Computed values

Calculations on Ca6RhGa2 (space group P-62m) with r²SCAN yield a mean Bader basin volume V_Bader of Ca of 17.2 Å3, a mean Bader basin volume V_Bader of Rh of 48.6 Å3 and a mean Bader basin volume V_Bader of Ga of 50.6 Å3.
Calculations on GaIrCl6 (space group C2) with r2SCAN+rVV10 yield a mean Bader basin volume V_Bader of Ga of 9.2 Å3, a mean Bader basin volume V_Bader of Ir of 14.6 Å3 and a mean Bader basin volume V_Bader of Cl of 26.0 Å3.
Calculations on GaNd₃O₆ (space group Cmc2₁, orthorhombic) with r²SCAN yield a mean Bader basin volume V_Bader of Nd of 16.7 Å3, a mean Bader basin volume V_Bader of Ga of 9.5 Å3 and a mean Bader basin volume V_Bader of O of 15.0 Å3.
With r2SCAN+rVV10, we obtain for CoNi₂Te₃ (space group P2₁/m, monoclinic) a mean Bader basin volume V_Bader of Ni of 12.4 Å3, a mean Bader basin volume V_Bader of Co of 12.0 Å3 and a mean Bader basin volume V_Bader of Te of 29.3 Å3.
With r²SCAN, we obtain for InPd₆Ba₂Sb (space group R3̄m, rhombohedral) a mean Bader basin volume V_Bader of Ba of 29.4 Å3, a mean Bader basin volume V_Bader of Pd of 23.8 Å3, a mean Bader basin volume V_Bader of In of 21.5 Å3 and a mean Bader basin volume V_Bader of Sb of 23.8 Å3.
Calculations on SrRuIr2Ga4 (space group R-3m) with r²SCAN yield a mean Bader basin volume V_Bader of Sr of 19.6 Å3, a mean Bader basin volume V_Bader of Ru of 15.6 Å3, a mean Bader basin volume V_Bader of Ir of 24.2 Å3 and a mean Bader basin volume V_Bader of Ga of 14.5 Å3.
With r²SCAN, we obtain for IrRh₂Mo (space group Cmcm, orthorhombic) a mean Bader basin volume V_Bader of Mo of 12.2 Å3, a mean Bader basin volume V_Bader of Rh of 14.1 Å3 and a mean Bader basin volume V_Bader of Ir of 16.2 Å3.
Calculations on AgRh₃La₂Sb₄ (space group P4̄m2, tetragonal) with r²SCAN yield a mean Bader basin volume V_Bader of La of 23.0 Å3, a mean Bader basin volume V_Bader of Rh of 21.4 Å3, a mean Bader basin volume V_Bader of Ag of 19.9 Å3 and a mean Bader basin volume V_Bader of Sb of 23.6 Å3.